With r²SCAN, we obtain for HfO₈Sr₆ (Fm3̄m) a mean vibrational wavenumber of the Sr sublattice of 145 cm^-1, a mean vibrational wavenumber of the Hf sublattice of 157 cm^-1 and a mean vibrational wavenumber of the O sublattice of 352 cm^-1.
Calculations on LiNbO3-type zinc metatitanate with r²SCAN yield a mean vibrational wavenumber of the Zn sublattice of 166 cm^-1, a mean vibrational wavenumber of the Ti sublattice of 316 cm^-1 and a mean vibrational wavenumber of the O sublattice of 430 cm^-1.
With r2SCAN+rVV10, we obtain for germanium phosphide (R3m) a mean vibrational wavenumber of the Ge sublattice of 192 cm^-1 and a mean vibrational wavenumber of the P sublattice of 292 cm^-1.
Calculations on Al₅Ba₃ (P6₃/mmc) with r²SCAN yield a mean vibrational wavenumber of the Ba sublattice of 73 cm^-1 and a mean vibrational wavenumber of the Al sublattice of 197 cm^-1.
With r2SCAN+rVV10, we obtain for Ge₂Se₃Sn (P3m1) a mean vibrational wavenumber of the Sn sublattice of 91 cm^-1, a mean vibrational wavenumber of the Ge sublattice of 109 cm^-1 and a mean vibrational wavenumber of the Se sublattice of 117 cm^-1.
Calculations on Ag2FeSnSe4 (Pmn21) with r2SCAN+rVV10 yield a phonon band centre of 129 cm^-1, a Debye temperature ΘD based on the mean phonon frequency ⟨ω⟩ of 248 K, a maximum phonon gap width Δω_max of 28 cm^-1, a zero-point vibrational energy of 24.0 meV/atom and a specific heat capacity at constant volume cV (T = 298 K) of 0.271 J/g·K.
Calculations on CaZrRuO6 (P-31c) with r²SCAN yield a mean vibrational wavenumber of the Ca sublattice of 191 cm^-1, a mean vibrational wavenumber of the Zr sublattice of 158 cm^-1, a mean vibrational wavenumber of the Ru sublattice of 253 cm^-1 and a mean vibrational wavenumber of the O sublattice of 407 cm^-1.
With r²SCAN, we obtain for AuMgO₂ (Cmmm) a mean vibrational wavenumber of the Mg sublattice of 291 cm^-1, a mean vibrational wavenumber of the Au sublattice of 137 cm^-1 and a mean vibrational wavenumber of the O sublattice of 435 cm^-1.
With r²SCAN, we obtain for lithium hexafluorogermanate (P321) a mean vibrational wavenumber of the Li sublattice of 329 cm^-1, a mean vibrational wavenumber of the Ge sublattice of 312 cm^-1 and a mean vibrational wavenumber of the F sublattice of 336 cm^-1.
Calculations on Ag2PbGeS4 (Ama2) with r²SCAN yield a mean vibrational wavenumber of the Ag sublattice of 68 cm^-1, a mean vibrational wavenumber of the Pb sublattice of 50 cm^-1, a mean vibrational wavenumber of the Ge sublattice of 206 cm^-1 and a mean vibrational wavenumber of the S sublattice of 231 cm^-1.
Calculations on HfNF (P21/c) with r²SCAN yield a mean vibrational wavenumber of the Hf sublattice of 164 cm^-1, a mean vibrational wavenumber of the N sublattice of 588 cm^-1 and a mean vibrational wavenumber of the F sublattice of 267 cm^-1.
Calculations on half-Heusler GdPtSb with r²SCAN yield a phonon band centre of 113 cm^-1, a Debye temperature ΘD based on the mean phonon frequency ⟨ω⟩ of 216 K, a maximum phonon gap width Δω_max of 0 cm^-1, a zero-point vibrational energy of 21.0 meV/atom and a specific heat capacity at constant volume cV (T = 298 K) of 0.154 J/g·K.